{"formula": "Mn2Pd3CuIn2", "sg": "R3m", "xc": "DFT-r2SCAN", "per-atom electron population of the occupied Mn(3d) states": 5.4, "centre of gravity of the occupied Mn 3d states with respect to the Fermi energy [eV]": -3.40, "per-atom electron population of the occupied Pd(4d) states": 9.4, "centre of gravity of the occupied Pd 4d states with respect to the Fermi energy [eV]": -3.37, "per-atom electron population of the occupied Cu(3d) states": 9.8, "centre of gravity of the occupied Cu 3d states with respect to the Fermi energy [eV]": -3.20}
{"formula": "Tl₃ThF₇", "sg": "#8", "xc": "DFT-r2SCAN", "per-atom electron population of the occupied Tl(6s) states": 1.9, "occupied Tl 6s band center relative to the valence band maximum [eV]": -1.78, "per-atom electron population of the occupied Tl(6p) states": 0.4, "occupied Tl 6p band center relative to the valence band maximum [eV]": -2.69, "per-atom electron population of the occupied Th(6d) states": 1.1, "occupied Th 6d band center relative to the valence band maximum [eV]": -3.44}
{"formula": "CdI2", "sg": "R-3m", "xc": "r2SCAN+rVV10", "per-atom electron population of the occupied Cd(4d) states": 10, "occupied Cd 4d band center relative to the valence band maximum [eV]": -7.72, "per-atom electron population of the occupied I(5p) states": 5.5, "occupied I 5p band center relative to the valence band maximum [eV]": -1.47}
{"formula": "Fe₃N", "sg": "#20", "xc": "DFT-r2SCAN", "per-atom electron population of the occupied Fe(3d) states": 6.6, "centre of gravity of the occupied Fe 3d states with respect to the Fermi energy [eV]": -3.14, "per-atom electron population of the occupied N(2p) states": 4.4, "centre of gravity of the occupied N 2p states with respect to the Fermi energy [eV]": -6.86}
{"formula": "BaAg₂AsSe₄", "sg": "#23", "xc": "r2SCAN+rVV10", "per-atom electron population of the occupied Ag(4d) states": 9.8, "centre of gravity of the occupied Ag 4d states with respect to the Fermi energy [eV]": -4.27, "per-atom electron population of the occupied Ba(5p) states": 6.0, "centre of gravity of the occupied Ba 5p states with respect to the Fermi energy [eV]": -13.45, "per-atom electron population of the occupied As(4s) states": 1.8, "centre of gravity of the occupied As 4s states with respect to the Fermi energy [eV]": -11.72}
{"formula": "Zr₅Ti₂In₅", "sg": "#12", "xc": "DFT-r2SCAN", "per-atom electron population of the occupied In(5p) states": 2.3, "centre of gravity of the occupied In 5p states with respect to the Fermi energy [eV]": -2.61}
{"formula": "Au₂PoS", "sg": "#8", "xc": "r2SCAN+rVV10", "per-atom electron population of the occupied Au(5d) states": 9.5, "centre of gravity of the occupied Au 5d states with respect to the Fermi energy [eV]": -4.17, "per-atom electron population of the occupied Po(6p) states": 4.0, "centre of gravity of the occupied Po 6p states with respect to the Fermi energy [eV]": -3.42, "per-atom electron population of the occupied S(3p) states": 4.7, "centre of gravity of the occupied S 3p states with respect to the Fermi energy [eV]": -3.68}
{"formula": "NiIn₃Sn", "sg": "#12", "xc": "DFT-r2SCAN", "per-atom electron population of the occupied Sn(5s) states": 1.5, "centre of gravity of the occupied Sn 5s states with respect to the Fermi energy [eV]": -6.81, "per-atom electron population of the occupied Sn(5p) states": 2.5, "centre of gravity of the occupied Sn 5p states with respect to the Fermi energy [eV]": -3.11}
{"formula": "Rb2K3NpS6", "sg": "C2/m", "xc": "r2SCAN+rVV10", "per-atom electron population of the occupied Rb(4p) states": 6.0, "occupied Rb 4p band center relative to the valence band maximum [eV]": -9.87, "per-atom electron population of the occupied K(3p) states": 6.0, "occupied K 3p band center relative to the valence band maximum [eV]": -13.11, "per-atom electron population of the occupied Np(6d) states": 3.0, "per-atom electron population of the occupied Np(5f) states": 3.9}
{"formula": "C2H4ClF6OSb", "sg": "P21/c", "xc": "r2SCAN+rVV10", "per-atom electron population of the occupied F(2p) states": 5.6, "occupied F 2p band center relative to the valence band maximum [eV]": -1.91}
{"formula": "Hg(AsF6)Cl", "sg": "C2", "xc": "DFT-r2SCAN", "per-atom electron population of the occupied Cl(3p) states": 5.4, "occupied Cl 3p band center relative to the valence band maximum [eV]": -0.98, "per-atom electron population of the occupied F(2p) states": 5.6, "occupied F 2p band center relative to the valence band maximum [eV]": -2.86}
{"formula": "LiSnF₅", "sg": "#15", "xc": "DFT-r2SCAN", "per-atom electron population of the occupied Sn(5s) states": 0.5, "occupied Sn 5s band center relative to the valence band maximum [eV]": -5.45, "per-atom electron population of the occupied Sn(5p) states": 0.7, "occupied Sn 5p band center relative to the valence band maximum [eV]": -2.90, "per-atom electron population of the occupied F(2p) states": 5.6, "occupied F 2p band center relative to the valence band maximum [eV]": -1.32}
{"formula": "ZrTiNi", "sg": "#129", "xc": "DFT-r2SCAN", "per-atom electron population of the occupied Zr(4d) states": 3.1, "centre of gravity of the occupied Zr 4d states with respect to the Fermi energy [eV]": -2.03, "per-atom electron population of the occupied Ti(3d) states": 2.9, "centre of gravity of the occupied Ti 3d states with respect to the Fermi energy [eV]": -2.21, "per-atom electron population of the occupied Ni(3d) states": 8.7, "centre of gravity of the occupied Ni 3d states with respect to the Fermi energy [eV]": -2.99}
{"formula": "Ba2SiTe5", "sg": "Cm", "xc": "r2SCAN+rVV10", "per-atom electron population of the occupied Ba(5p) states": 6.0, "occupied Ba 5p band center relative to the valence band maximum [eV]": -13.42, "per-atom electron population of the occupied Si(3p) states": 2.6, "per-atom electron population of the occupied Te(5s) states": 1.8, "occupied Te 5s band center relative to the valence band maximum [eV]": -10.68, "per-atom electron population of the occupied Te(5p) states": 4.7}
{"formula": "HgVO₃", "sg": "#2", "xc": "r2SCAN+rVV10", "per-atom electron population of the occupied Hg(5d) states": 9.9, "occupied Hg 5d band center relative to the valence band maximum [eV]": -5.43, "per-atom electron population of the occupied V(3d) states": 2.9, "occupied V 3d band center relative to the valence band maximum [eV]": -3.68, "per-atom electron population of the occupied O(2p) states": 4.8, "occupied O 2p band center relative to the valence band maximum [eV]": -2.82}
{"formula": "MgAl₂", "sg": "#194", "xc": "DFT-r2SCAN", "per-atom electron population of the occupied Al(3p) states": 2.5, "centre of gravity of the occupied Al 3p states with respect to the Fermi energy [eV]": -3.81}
{"formula": "Sn₂SbTe", "sg": "#166", "xc": "r2SCAN+rVV10", "per-atom electron population of the occupied Sn(5s) states": 1.7, "centre of gravity of the occupied Sn 5s states with respect to the Fermi energy [eV]": -6.58, "per-atom electron population of the occupied Sn(5p) states": 2.2, "per-atom electron population of the occupied Sb(5s) states": 1.6, "centre of gravity of the occupied Sb 5s states with respect to the Fermi energy [eV]": -9.22, "per-atom electron population of the occupied Sb(5p) states": 3.4}
{"formula": "Ca₂ZnGa", "sg": "#225", "xc": "DFT-r2SCAN", "per-atom electron population of the occupied Zn(3d) states": 10, "centre of gravity of the occupied Zn 3d states with respect to the Fermi energy [eV]": -7.24, "per-atom electron population of the occupied Ga(4s) states": 1.6, "centre of gravity of the occupied Ga 4s states with respect to the Fermi energy [eV]": -5.74, "per-atom electron population of the occupied Ga(4p) states": 3.5, "centre of gravity of the occupied Ga 4p states with respect to the Fermi energy [eV]": -1.19}
{"formula": "TlFeNpO₆", "sg": "#163", "xc": "r2SCAN+U", "per-atom electron population of the occupied Np(6d) states": 1.6, "occupied Np 6d band center relative to the valence band maximum [eV]": -3.61, "per-atom electron population of the occupied Np(5f) states": 3.6, "occupied Np 5f band center relative to the valence band maximum [eV]": -1.53, "per-atom electron population of the occupied O(2p) states": 4.7, "occupied O 2p band center relative to the valence band maximum [eV]": -2.40}
{"formula": "V₅MoSb₂", "sg": "#115", "xc": "DFT-r2SCAN", "per-atom electron population of the occupied V(3d) states": 4.1, "centre of gravity of the occupied V 3d states with respect to the Fermi energy [eV]": -1.74, "per-atom electron population of the occupied Mo(4d) states": 5.6, "centre of gravity of the occupied Mo 4d states with respect to the Fermi energy [eV]": -2.58, "per-atom electron population of the occupied Sb(5s) states": 1.4, "centre of gravity of the occupied Sb 5s states with respect to the Fermi energy [eV]": -11.16}
{"formula": "Rh₂Au₃Zn₄", "sg": "#164", "xc": "DFT-r2SCAN", "per-atom electron population of the occupied Rh(4d) states": 8.8, "centre of gravity of the occupied Rh 4d states with respect to the Fermi energy [eV]": -2.10, "per-atom electron population of the occupied Au(5d) states": 9.8, "centre of gravity of the occupied Au 5d states with respect to the Fermi energy [eV]": -5.10, "per-atom electron population of the occupied Zn(3d) states": 10, "centre of gravity of the occupied Zn 3d states with respect to the Fermi energy [eV]": -7.58}
{"formula": "Ti₂NiAs", "sg": "#11", "xc": "DFT-r2SCAN", "per-atom electron population of the occupied As(4p) states": 4.0, "centre of gravity of the occupied As 4p states with respect to the Fermi energy [eV]": -4.45}
{"formula": "Hf₃Pd₄Bi₄", "sg": "#121", "xc": "DFT-r2SCAN", "per-atom electron population of the occupied Hf(5d) states": 2.9, "occupied Hf 5d band center relative to the valence band maximum [eV]": -2.47, "per-atom electron population of the occupied Pd(4d) states": 9.2, "occupied Pd 4d band center relative to the valence band maximum [eV]": -3.86, "per-atom electron population of the occupied Bi(6s) states": 1.7, "occupied Bi 6s band center relative to the valence band maximum [eV]": -11.32}
{"formula": "FeBAs₂O₆", "sg": "#15", "xc": "r2SCAN+U+rVV10", "per-atom electron population of the occupied As(4p) states": 1.7, "occupied As 4p band center relative to the valence band maximum [eV]": -4.32, "per-atom electron population of the occupied O(2p) states": 5.0, "occupied O 2p band center relative to the valence band maximum [eV]": -3.57}